Calculated properties

Na$_{5}$Mn$_{5}$P$_{4}$N in P$\bar{1}$ / r²SCAN / density: 3.22 g/cm³ / energy above competing phases: 34 meV/atom / cohesive energy: 3.28 eV/atom
LaCuSnS$_{3}$ in Pmmn / PBEsol / computed least direct gap: 0.20 eV